Calculated properties

WC gives RuMn in Pm-3m a total magnetic moment of 3.03 μB/formula unit.